DFT results

CuZn on c-BN(001)
functional: r2SCAN with HSE06 band edges
remark: this method failed its lab check
Ec − EF at the interface: 2.81 eV
EF − Ev at the interface: 2.97 eV

Fm-3m Pt(100) on Fm-3m RbH(100)
functional: r2SCAN+rVV10 with HSE06 band edges
remark: this method failed a lab check: a barrier's change between two metals on one substrate
Ec − EF at the interface: 0.357 eV
EF − Ev at the interface: 3.54 eV

Ag (100) deposited on MgMoN2 (10-12), fit 2
functional: r2SCAN+rVV10 with HSE06 band edges
remark: this method failed a lab check: a barrier's change between two metals on one substrate
Ec − EF at the interface: 1.18 eV
EF − Ev at the interface: 0.0983 eV

Cmcm HfGe2(010) on P4/nmm WO3(001)
functional: r2SCAN+rVV10 with HSE06 band edges
remark: this method failed a lab check: a barrier's change between two metals on one substrate
Ec − EF at the interface: -0.920 eV
EF − Ev at the interface: 2.58 eV

Si (100) contacted by Ta5Si3, with interfacial Li
functional: r2SCAN with HSE06 band edges
remark: this method failed its lab check
Ec − EF at the interface: 0.42 eV
EF − Ev at the interface: 0.70 eV

AlGaSb2 (110) contacted by PtSn4
functional: r2SCAN with HSE06 band edges
remark: this method failed its lab check
Ec − EF at the interface: 0.52 eV
EF − Ev at the interface: 0.32 eV

AlGaN2 (000-1) contacted by IrSn2
functional: r2SCAN with HSE06 band edges
remark: this method failed its lab check
Ec − EF at the interface: 3.04 eV
EF − Ev at the interface: 1.15 eV

V2AlC (0001) deposited on CuGaS2 (110)
functional: r2SCAN+rVV10 with HSE06 band edges
remark: this method failed a lab check: a barrier's change between two metals on one substrate
Ec − EF at the interface: 0.749 eV
EF − Ev at the interface: 1.43 eV